When Sn(O₂)₂ [I4₁/amd] is calculated with the Bethe-Salpeter equation (on r2SCAN's bands), the BSE binding energy of the lowest singlet exciton is 1.593 eV, the exciton singlet–triplet splitting is 952.3 meV, the oscillator strength of the first bright exciton along its strongest polarization direction is 0.2 per nm³, the total oscillator strength of the lowest bright exciton is 0.14 per nm³, the energy spacing from the lowest singlet exciton (S1) to the first nondark one is 187 meV and the energy of the first bright exciton relative to the lowest singlet exciton is 187 meV. We ran the Bethe-Salpeter equation (on r2SCAN's bands) on Sr3Nd4O9 [Cc] and found that its BSE binding energy of the lowest singlet exciton is 0.615 eV, its exciton singlet–triplet splitting is 68.3 meV and its energy spacing from the lowest singlet exciton (S1) to the first nondark one is 0.000 meV.